Within r2SCAN, tetragonal Ni2PtCu2Al5 (space group P4/mmm, no. 123) is found to have a bulk modulus of 163 GPa. Within r2SCAN+SOC, tetragonal Fe7Ir (space group P4/mmm, no. 123) is found to have a magnetic anisotropy constant of -4.17 MJ/m³, a magnetic anisotropy energy of -0.36 meV per magnetic atom and a spin magnetisation of 2.37 T.